DFT results

formula & space group & functional & result \\
\hline
Cd$_{5}$ZnS$_{3}$Se$_{3}$ & P3m1 & SevenNet-l3i5 (machine-learned potential) & elastic constant C44 13.42 GPa; Poisson's ratio (Hill average) 0.362; longitudinal speed of sound in a polycrystal 3.772 km/s; transverse speed of sound in a polycrystal 1.752 km/s; elastic Debye temperature 195.8 K \\
NiMn$_{2}$TiO$_{6}$ & R3 & DFT (PBEsol) & elastic constant C44 56.63 GPa; largest spin moment on one atom 3.649 μB; Poisson's ratio (Hill average) 0.349; longitudinal speed of sound in a polycrystal 7.369 km/s; transverse speed of sound in a polycrystal 3.549 km/s; elastic Debye temperature 555.7 K \\
YIn2Ga6 & P6/mmm & PET-OMat-S (machine-learned potential) & elastic constant C44 7.55 GPa; Poisson's ratio (Hill average) 0.403; longitudinal speed of sound in a polycrystal 3.091 km/s; transverse speed of sound in a polycrystal 1.245 km/s; elastic Debye temperature 151.2 K \\
Mg$_{2}$Ir$_{3}$Ga & R-3m & SevenNet-l3i5 (machine-learned potential) & elastic constant C44 38.95 GPa; Poisson's ratio (Hill average) 0.377; longitudinal speed of sound in a polycrystal 4.527 km/s; transverse speed of sound in a polycrystal 2.011 km/s; elastic Debye temperature 266.4 K \\
Au2SnInSb & P3m1 & PET-OMat-S (machine-learned potential) & elastic constant C44 7.44 GPa; Poisson's ratio (Hill average) 0.470; longitudinal speed of sound in a polycrystal 2.544 km/s; transverse speed of sound in a polycrystal 0.605 km/s; elastic Debye temperature 70.14 K \\
RuAu & P4/nmm & PET-OMat-S (machine-learned potential) & elastic constant C44 44.97 GPa; Poisson's ratio (Hill average) 0.352; longitudinal speed of sound in a polycrystal 4.068 km/s; transverse speed of sound in a polycrystal 1.942 km/s; elastic Debye temperature 258.4 K \\
MoCo$_{4}$Ga$_{3}$ & P4/mmm & PET-OMat-S (machine-learned potential) & elastic constant C44 125.0 GPa; Poisson's ratio (Hill average) 0.307; longitudinal speed of sound in a polycrystal 5.733 km/s; transverse speed of sound in a polycrystal 3.028 km/s; elastic Debye temperature 437.8 K \\
SrAgGaN & P4/nmm & PET-MAD-S 1.6 (machine-learned potential) & elastic constant C44 40.15 GPa; Poisson's ratio (Hill average) 0.290; longitudinal speed of sound in a polycrystal 4.408 km/s; transverse speed of sound in a polycrystal 2.396 km/s; elastic Debye temperature 297.6 K \\
BaMg$_{6}$Al$_{2}$ & P4/mmm & MACE-MPA-0 (machine-learned potential) & elastic constant C44 32.66 GPa; Poisson's ratio (Hill average) 0.297 \\
Ir2Rh3Al5 & P4/mmm & MACE-MPA-0 (machine-learned potential) & elastic constant C44 123.7 GPa; Poisson's ratio (Hill average) 0.294; longitudinal speed of sound in a polycrystal 6.018 km/s; transverse speed of sound in a polycrystal 3.250 km/s; elastic Debye temperature 453.0 K \\
Hf$_{3}$Pd & P4/mmm & PET-OMat-S (machine-learned potential) & elastic constant C44 65.59 GPa; Poisson's ratio (Hill average) 0.328; longitudinal speed of sound in a polycrystal 3.729 km/s; transverse speed of sound in a polycrystal 1.886 km/s; elastic Debye temperature 231.4 K \\
Cd$_{2}$ScZn & F-43m & DFT (PBEsol) & elastic constant C44 51.85 GPa; Drude plasma energy (mean over directions) 5.160 eV; resistivity times mean free path, ρλ (mean over directions) 13.65 10⁻¹⁶ Ω m²; Poisson's ratio (Hill average) 0.326; longitudinal speed of sound in a polycrystal 4.035 km/s; transverse speed of sound in a polycrystal 2.052 km/s \\